{"compound": "Ag2CuIn", "space_group": "I4/mmm", "method": "MACE-MPA-0 (machine-learned potential)", "conventional cell volume (Z = 2) [Å³]": 139.9}
{"compound": "ScSbCo2O6", "space_group": "R3", "method": "PBEsol", "remark": "not the ground state", "cell volume (hexagonal axes, 30 atoms) [Å³]": 325.9}
{"compound": "HfNiAl", "space_group": "P-62m", "method": "r²SCAN", "unit-cell volume [Å³]": 138.3, "number of atoms in the cell": 9, "volume per atom [Å³]": 15.37}
{"compound": "CMgNi3", "space_group": "Pm-3m", "method": "PBE", "volume of the conventional unit cell [Å³]": 55.73, "number of atoms in the cell": 5}
{"compound": "SiTi2", "space_group": "P-62m", "method": "r²SCAN", "volume of the conventional unit cell (9 atoms) [Å³]": 140.9}
{"compound": "Al2BiS4", "space_group": "P4/nnc", "method": "r²SCAN", "unit cell volume [Å³]": 693.8, "number of formula units Z": 4}
{"compound": "MgO2Zn", "space_group": "Pmc2_1", "method": "PBE+D3(BJ)", "unit cell volume [Å³]": 95.64, "number of formula units Z": 2}
{"compound": "Pb2FeNb6O18", "space_group": "R3", "method": "PBE+U", "volume of the conventional unit cell (hexagonal axes) [Å³]": 1196, "number of formula units Z": 3, "volume per atom [Å³]": 14.77}